DFT results

Pd3Y4Ge (Pmm2) by DFT (r2SCAN) → zz component of the Ge electric-field-gradient tensor in its principal axis system -2.98 ×10²¹ V/m², asymmetry parameter η of the Ge EFG tensor 0.22, absolute value of eQV_zz/h at the germanium nucleus 14.1 MHz, highest Ge NQR frequency 2.34 MHz
SnAl11Mg17 (Cm) by DFT (r2SCAN) → zz component of the Sn electric-field-gradient tensor in its principal axis system 3.83 ×10²¹ V/m², asymmetry parameter η of the Sn EFG tensor 0.26
Al2CuPt2CoTi2 (P-4m2) by DFT (r2SCAN) → zz component of the Ti electric-field-gradient tensor in its principal axis system 0.68 ×10²¹ V/m², asymmetry parameter η of the Ti EFG tensor 0.65, absolute value of eQV_zz/h at the titanium nucleus 4.04 MHz, highest Ti NQR frequency 0.826 MHz
PtLi (P-6m2) by DFT (r2SCAN) → zz component of the Li electric-field-gradient tensor in its principal axis system -0.23 ×10²¹ V/m², asymmetry parameter η of the Li EFG tensor 0.00, absolute value of eQV_zz/h at the lithium nucleus 0.224 MHz, highest Li NQR frequency 0.112 MHz
Sc2NiPt (P4/mmm) by DFT (r2SCAN) → zz component of the Sc electric-field-gradient tensor in its principal axis system 1.27 ×10²¹ V/m², asymmetry parameter η of the Sc EFG tensor 0.51, absolute value of eQV_zz/h at the scandium nucleus 6.76 MHz, highest Sc NQR frequency 1.41 MHz, zz component of the Ni electric-field-gradient tensor in its principal axis system -0.12 ×10²¹ V/m², asymmetry parameter η of the Ni EFG tensor 0.00
RbTl2MoF6 (P21/c) by r2SCAN+U → zz component of the Mo electric-field-gradient tensor in its principal axis system 1.82 ×10²¹ V/m², asymmetry parameter η of the Mo EFG tensor 0.74, absolute value of eQV_zz/h at the molybdenum nucleus 0.970 MHz, highest Mo NQR frequency 0.268 MHz
Al7Au3La (R-3c) by DFT (r2SCAN) → zz component of the La electric-field-gradient tensor in its principal axis system 3.40 ×10²¹ V/m², asymmetry parameter η of the La EFG tensor 0.00, absolute value of eQV_zz/h at the lanthanum nucleus 17.0 MHz, highest La NQR frequency 3.63 MHz
Au17Sr2 (R-3m) by DFT (r2SCAN) → zz component of the Sr electric-field-gradient tensor in its principal axis system 2.19 ×10²¹ V/m², asymmetry parameter η of the Sr EFG tensor 0.00, absolute value of eQV_zz/h at the strontium nucleus 16.2 MHz, highest Sr NQR frequency 2.70 MHz
ordered Mg0.5Cd0.5Te (I-42d) by r2SCAN+rVV10 → zz component of the Te electric-field-gradient tensor in its principal axis system -9.79 ×10²¹ V/m², asymmetry parameter η of the Te EFG tensor 0.91
InZn2Ag7Sb2 (Cmmm) by DFT (r2SCAN) → zz component of the Zn electric-field-gradient tensor in its principal axis system -1.17 ×10²¹ V/m², asymmetry parameter η of the Zn EFG tensor 0.49, absolute value of eQV_zz/h at the zinc nucleus 3.45 MHz, highest Zn NQR frequency 0.993 MHz, zz component of the In electric-field-gradient tensor in its principal axis system 1.15 ×10²¹ V/m², asymmetry parameter η of the In EFG tensor 0.55
Ca4YO(BO3)3 (Cm) by DFT (r2SCAN) → zz component of the Y electric-field-gradient tensor in its principal axis system -9.19 ×10²¹ V/m², asymmetry parameter η of the Y EFG tensor 0.48
RhLa (Cmcm) by DFT (r2SCAN) → zz component of the La electric-field-gradient tensor in its principal axis system 5.12 ×10²¹ V/m², asymmetry parameter η of the La EFG tensor 0.09, absolute value of eQV_zz/h at the lanthanum nucleus 25.5 MHz, highest La NQR frequency 5.47 MHz, zz component of the Rh electric-field-gradient tensor in its principal axis system 6.54 ×10²¹ V/m², asymmetry parameter η of the Rh EFG tensor 0.63